According to r²SCAN, Pt3Ni5 (I-4m2, no. 119) has a volume of the conventional unit cell of 200.7 Å³, a number of formula units Z of 2 and a volume per atom of 12.54 Å³.
According to PET-OMat-S (machine-learned potential), GaAlNAs (P3m1, no. 156) has a volume of the conventional unit cell of 68.20 Å³ and a number of atoms in the cell of 4.
At the r²SCAN level, NaAuTaTe3 (P21/m) shows a volume of the conventional unit cell of 324.7 Å³, a number of formula units Z of 2 and a volume per atom of 27.06 Å³.
At the GGA-PBE level, RuCoSi4 (P4/mmm, no. 123) shows a volume of the conventional unit cell of 83.44 Å³, a number of atoms in the cell of 6 and a volume per atom of 13.91 Å³.
At the r²SCAN level, K7TaAs4 (Pmn21, no. 31) shows a volume of the conventional unit cell of 778.8 Å³ and a number of atoms in the cell of 24.
According to r²SCAN, CoNi2CuPt (C2) has a volume of the conventional unit cell of 237.7 Å³ and a number of formula units Z of 4.
At the GGA-PBEsol level, NbW3 (Immm, no. 71) shows a volume of the conventional unit cell (16 atoms) of 257.0 Å³ and a volume per atom of 16.06 Å³.
At the HSE level, Au5Ge (P-1) shows a volume of the conventional unit cell of 106.1 Å³ and a number of formula units Z of 1.
At the GGA-PBEsol level, Ge (P43212) shows a volume of the conventional unit cell of 246.2 Å³ and a number of atoms in the cell of 12.
According to r2SCAN+rVV10, CsCl-type TlBr (Pm-3m, no. 221) has a volume of the conventional unit cell (2 atoms) of 61.46 Å³.
At the r²SCAN level, PbSi4C2Ge3 (Imm2, no. 44) shows a volume of the conventional unit cell (20 atoms) of 360.5 Å³.
At the PET-MAD-S 1.6 (machine-learned potential) level, Zr2Ta2SiGe (Cmcm) shows a volume of the conventional unit cell of 442.7 Å³ and a number of atoms in the cell of 24.
According to MACE-MPA-0 (machine-learned potential), ZrRhPdAu (Pmmm, no. 47) has a volume of the conventional unit cell (4 atoms) of 66.48 Å³.
According to r²SCAN, SbPO4 (P21/m, no. 11) has a volume of the conventional unit cell (12 atoms) of 167.8 Å³.
At the HSE level, Sc2GaTiO6 (R-3, no. 148) shows a volume of the conventional unit cell (hexagonal axes, Z = 6) of 763.2 Å³.
At the GGA-PBEsol level, LuPdGe (P63mc, no. 186) shows a volume of the conventional unit cell of 109.8 Å³ and a number of formula units Z of 2.